First-principles data

Bi24 Os1 S48 Sb7 [P1, no. 1] was studied in r2SCAN+rVV10, where its cell volume equals 2086 Å³, its number of formula units Z equals 1 and its volume per atom equals 26.07 Å³. Co2 O4 Pd1 Si1 [Fmm2, no. 42] was studied in PBEsol, where its cell volume equals 365.6 Å³ and its number of formula units Z equals 4. Within PBEsol, Hf1 Pd1 Si1 [Pnma, no. 62] is found to have a cell volume of 188.8 Å³, a number of atoms in the cell of 12 and a volume per atom of 15.74 Å³. C1 Ge5 [P3m1, no. 156] was studied in GFN1-xTB (tight binding), where its cell volume equals 123.7 Å³ and its number of atoms in the cell equals 6. Within MACE-MPA-0 (machine-learned potential), Mn1 Ti1 W2 [P4/nmm, no. 129] is found to have a cell volume (8 atoms) of 119.4 Å³. Within r2SCAN, NiHg4 [Im-3m] is found to have a cell volume of 224.2 Å³ and a number of atoms in the cell of 10. As1 La1 P1 [P2₁/c, no. 14] was studied in PBEsol, where its cell volume (12 atoms) equals 275.6 Å³. Cu1 Pt6 Zr1 [P4/mmm, no. 123] was studied in r2SCAN, where its cell volume (8 atoms) equals 123.0 Å³.